DFT results

* Sc2Te3 (C2/m): r²SCAN with spin-orbit coupling inversion energy by r2SCAN (negative if inverted) 0.04 eV
* TaInO4 (C2/m, #12), at the lattice parameters of InVO4: DFT-HSE06 calculated smallest direct gap 5.545 eV
* RbPbVO4 (P21/m): DFT-r2SCAN nearest neighbours (V–O) 1.68 Å, nearest neighbours (Pb–O) 2.30 Å, nearest neighbours (Rb–O) 2.94 Å
* NbInMg2O6 (R3, #146): DFT-r2SCAN band gap's slope at 300 K (by vibrations at a fixed lattice) -0.63 meV/K, band gap's zero point shift (by vibrations at a fixed lattice) -550 meV, band gap's shift at 300 K (by vibrations at a fixed lattice) -640 meV
* C6H5N2Cl (P-1, #2): r²SCAN+rVV10 shifted to the HSE06 gap refractive index at long wavelengths 1.81, electronic permittivity 3.28, refractive index at 589 nm 1.88, birefringence at long wavelengths 0.453, birefringence at 589 nm 0.490, Abbe number 14
* Ga5In2As4Sb3 (R3m): SevenNet-l3i5 (machine-learned potential) lowest optical phonon at the zone centre (negative if imaginary) 22.13 cm⁻¹
* PdZnSr3O6 (R-3c, #167), Zn(Pd): r²SCAN with HSE06 band edges unpaired electrons (charge 0) 2, unpaired electrons (charge -1) 1, unpaired electrons (charge -2) 0.00
* SnSc3 (Pmmn, #59): DFT-r2SCAN net moment 0.0 μB/atom
* ordered Mg0.125Cd0.875Te (F-43m, #216), V(Te), crystallographic site 16e at (0.62, 0.62, 0.62), synthesis conditions most favoring the defect: r²SCAN+rVV10 with HSE06 band edges (remark: further charges may be stable) formation energy with Fermi level in mid gap 1.76 eV
* Cu4Mg4LaCa (P-1, #2): DFT-HSE06 calculated band gap 0.0 eV
* monoclinic BiSrO3, V(Bi), defect at 2d (0.5, 0, 0.5), referenced to the host's decomposition phases: r²SCAN with HSE06 band edges (remark: further charges may be stable) formation energy with Fermi level at valence band top (charge +3) 0.32 eV, formation energy with Fermi level at valence band top (charge +1) 1.35 eV, formation energy with Fermi level at valence band top (charge -1) 3.36 eV, formation energy with Fermi level at valence band top (charge -3) 3.88 eV
* ordered In1.5Ga0.5O3 (Ia-3, #206): DFT-r2SCAN net moment 0.0 μB/atom
* Os4TaTi5 (P4/mmm, #123): DFT-r2SCAN volume 15 Å³/atom
* K3MnRe2O9 (P-3m1): r²SCAN+U mean Bader charge (K) 0.85 e, mean Bader charge (Mn) 1.62 e, mean Bader charge (Re) 2.95 e, mean Bader charge (O) -1.12 e
* C6H3KN2O4 (Cc, #9): DFT-HSE06 electronic permittivity 2.59, refractive index 1.61, birefringence 0.336, reflectance below the gap 0.054, electronic polarisability 14.7 Å³ per formula unit
* K2Ga2As2O7 (Imm2): DFT-r2SCAN volume 18 Å³/atom
* pseudocubic Si3P4 (P-43m), electrons: r²SCAN + spin-orbit coupling (remark: The undoped crystal's own electrons and holes change the coefficient by 10 μV/K or more up to 10¹⁸ per cm³ at 600 K and up to 10¹⁹ at 900 K, and the second set's often at heavier doping and lower temperature too. Those values hang on the gap, and on giving electrons and holes the same relaxation time. r2SCAN usually makes a gap too narrow. HSE06 gives these bands a gap of 1.02 eV) Seebeck coefficient at 600 K (doping 1e+18 per cm³) -459 μV/K, Seebeck coefficient at 600 K (doping 1e+19 per cm³) -386 μV/K, Seebeck coefficient at 600 K (doping 1e+20 per cm³) -199 μV/K, Seebeck coefficient at 600 K (doping 1e+21 per cm³) -74 μV/K
* HfCuNaS3 (Cmcm, #63): DFT-r2SCAN nearest neighbours (Cu–S) 2.26 Å, nearest neighbours (Hf–S) 2.56 Å, nearest neighbours (Na–S) 2.90 Å
* ZnPt6Ta (P4/mmm, #123): DFT-r2SCAN unscreened plasma energy of free electrons 3.46 eV, least unscreened plasma energy over polarisations 3.40 eV, sunlight absorbed by an opaque piece 40 %, daylight through a 10 nm film 12 %, width of hyperbolic range 0.00 eV, mean interband ε2 from 800 to 2500 nm 33
* CuMn2Sb3 (P-4m2, #115): DFT-r2SCAN colour CIELAB (L*) 79, colour CIELAB (a*) 6, colour CIELAB (b*) -3, colour CIELAB (C*) 7
* ScCuSrTe2Se (Cmcm, #63), temperature: 600 K: r²SCAN+rVV10 cubic forces at classical thermal displacements percent of harmonic 30, four phonon percent of heat carrying phonons scattering 16, tunnelling percent of conductivity 19
* La3MoC3 (Cmcm): DFT-r2SCAN elastic constant (C44) 45.3 GPa, elastic constant (C55) 36.3 GPa, elastic constant (C66) 36.6 GPa
* CdAgAsO4 (Fdd2, #43): DFT-r2SCAN volume 14 Å³/atom
* Co2GeF8 (P-1, #2): r²SCAN+U elastic constant (C44) 69.3 GPa, elastic constant (C55) 21.1 GPa, elastic constant (C66) 19.5 GPa, elastic constant (C14) 6.0 GPa, elastic constant (C15) 1.6 GPa, elastic constant (C16) 4.3 GPa